MgScNO in P4/mmm, at 6 GPa | r2SCANh | calculated energy gap 1.92 eV
Mn3Cu2CsTe6 in C2/m, #12 | HSE06 | calculated energy gap 0.00 eV